Calculated properties

Formula & Symmetry & Case & Functional & Charge-state transition level (+/0) under the CBM [eV] \\
\hline
orthorhombic Sr2Bi2O7 & Imma, no. 74 & H(i) & r²SCAN with HSE06 band edges & 0.01 \\